NbRh3Ta2 (space group P4/mmm) by DFT (r2SCAN) => hull distance 28 meV atom⁻¹, cohesive energy per atom 6.93 eV/atom, D(E_F) 0.73 per eV per atom, unenhanced Sommerfeld coefficient γ 10.26 mJ/(mol K²), theoretical density 13.53 g/cc, SOC-corrected formation energy -0.488 eV/atom
PtY3 (space group Pnma) by DFT (r2SCAN) => hull distance 0.0 meV atom⁻¹, cohesive energy per atom 5.27 eV/atom, D(E_F) 0.97 per eV per atom, unenhanced Sommerfeld coefficient γ 9.12 mJ/(mol K²), theoretical density 6.84 g/cc, SOC-corrected formation energy -0.751 eV/atom